Zn₂Ni₂CoP₂S₂ in P3m1 was studied in r2SCAN+rVV10, where its V/N equals 15.7 Å3/atom. AlBrI₂ in P1̄ (at 4 GPa) was studied in rev-vdW-DF2, where its V/N equals 30.9 Å3/atom. Pb4SnS3Se2 in I4/mmm (+2% uniaxial strain along [110]) was studied in DFT-PBEsol, where its V/N equals 26.9 Å3/atom. Within DFT (r2SCAN), Al₄CoY₂Si₂ in I4/mmm is found to have a V/N of 17.9 Å3/atom. Al₂Au₃Pd₄ in C2/m was studied in DFT (r2SCAN), where its V/N equals 15.6 Å3/atom. Sn₃Si₄C₃ in R3m was studied in hybrid DFT (HSE06), where its V/N equals 17.7 Å3/atom. Al₂CoMo in P4/mmm was studied in MS2 (remark: not the ground state; doubtful), where its V/N equals 13.4 Å3/atom. Within rVV10, ordered Cd₀.₂₅Hg₀.₇₅O in Pm (-1% biaxial strain in the (010) plane) is found to have a V/N of 16.1 Å3/atom. Li6Mn2O5F3 in Cc was studied in hybrid DFT (HSE06), where its V/N equals 8.4 Å3/atom. Hg5Sb2Br5 in P-1 was studied in r2SCAN+rVV10, where its V/N equals 30.1 Å3/atom. SrPdTl in P-62m was studied in DFT (r2SCAN), where its V/N equals 25.5 Å3/atom. AgCuGa in P-6m2 was studied in r2SCAN-L, where its V/N equals 15.2 Å3/atom. Within DFT (r2SCAN), Rh₂Mn₂Ba₂As₃P in C2 (at 3 GPa) is found to have a V/N of 19.7 Å3/atom. cubic perovskite BaMoO3 in Pm-3m was studied in DFT (r2SCAN), where its V/N equals 13.3 Å3/atom. Within DFT (r2SCAN), Ir₂Fe in Cmmm is found to have a V/N of 13.7 Å3/atom. Within DFT (r2SCAN), Na3PaNp3S8 in R-3m is found to have a V/N of 25.8 Å3/atom. Within MACE-MPA-0 (machine-learned potential), Zr2CuAs4 in P-4m2 is found to have a V/N of 18.4 Å3/atom. ZnTi in P4/mmm was studied in PET-MAD-S 1.6 (machine-learned potential), where its V/N equals 15.2 Å3/atom. Ir₅RuLa₂ in P3̄m1 was studied in r2SCAN+rVV10, where its V/N equals 18.2 Å3/atom. Within DFT (r2SCAN), In₄PtPd₃ in R3 is found to have a V/N of 17.9 Å3/atom. Within mBEEF, MoBiN₃ in Cmcm is found to have a V/N of 14.7 Å3/atom. Within PBEsol+D3(BJ), In₈Mg in I4/mmm is found to have a V/N of 23.7 Å3/atom. Within WC, Fe₄VHf₃ in P4/mmm is found to have a V/N of 14.2 Å3/atom. CoBaSi₂ in Cmcm (no spin) was studied in DFT (r2SCAN), where its V/N equals 20.2 Å3/atom.